Task: estimate the MACE-MPA-0 (machine-learned potential) result for PbNi<sub>5</sub> (#155).
Answer: lowest optical phonon at the zone centre (negative if imaginary) 65.95 cm⁻¹

Task: estimate the PET-OMAD-S (machine-learned potential) result for Ga3AlSb4 (Amm2) (+2.4% uniaxial strain along [001]).
Answer: lowest optical phonon at the zone centre (negative if imaginary) 43.03 cm⁻¹

Q: What does r²SCAN+D3(BJ) give for GaAuSSe (#160)?
A: The lowest optical phonon at the zone centre (negative if imaginary) is 19.43 cm⁻¹.

Q: What does rev-vdW-DF2 give for L12 Ag<sub>3</sub>Au?
A: The lowest optical phonon at the zone centre (negative if imaginary) is 101.7 cm⁻¹.

Q: What does hybrid DFT (HSE06) give for Ir<sub>2</sub>YMg<sub>2</sub> (#139) (at the lattice parameters of Mg<sub>2</sub>YFe<sub>2</sub>)?
A: The lowest optical phonon at the zone centre (negative if imaginary) is 40.12 cm⁻¹.

Task: estimate the DFT (PBEsol) result for ZrAuCuSn (F-43m).
Answer: lowest optical phonon at the zone centre (negative if imaginary) 98.72 cm⁻¹

Q: What does SevenNet-0 (machine-learned potential) give for Mn2FeAl2B2 (Cmmm) (remark: doubtful: it relaxed to a cell whose proportions differ from the given one's by over 8%)?
A: The lowest optical phonon at the zone centre (negative if imaginary) is 127.7 cm⁻¹.

Task: estimate the DFT (r2SCAN) result for LaBiSc2O6 (R3).
Answer: lowest optical phonon at the zone centre (negative if imaginary) 82.38 cm⁻¹

Task: estimate the DFT (PBEsol) result for Cd<sub>3</sub>Ir<sub>2</sub>Sc<sub>3</sub> (#189).
Answer: lowest optical phonon at the zone centre (negative if imaginary) 70.67 cm⁻¹

Q: What does PET-MAD-S 1.6+D3(BJ) (machine-learned potential) give for Ag<sub>2</sub>CaSiS<sub>4</sub> (#23)?
A: The lowest optical phonon at the zone centre (negative if imaginary) is 53.04 cm⁻¹.

Task: estimate the DFT (r2SCAN) result for anatase hafnia (under 6 GPa pressure).
Answer: lowest optical phonon at the zone centre (negative if imaginary) 122.8 cm⁻¹, mean lattice thermal conductivity at 300 K 15.21 W/(m K), lattice thermal conductivity across the c axis at 300 K 19.24 W/(m K), lattice thermal conductivity along the c axis at 300 K 7.167 W/(m K) and mean lattice thermal conductivity at 300 K with a single isotope of each element 15.27 W/(m K)
In the lab, HfO2 (phase not stated) at ambient pressure shows a thermal conductivity of 1.14 W/(m K) (298 to 698 K) and a thermal conductivity of 1.73 W/(m K) (ceramic, density 9.0 g/cm3).

Q: What does DFT (PBEsol) give for Au<sub>4</sub>GeBi<sub>2</sub>S (#139)?
A: The lowest optical phonon at the zone centre (negative if imaginary) is -193.4 cm⁻¹.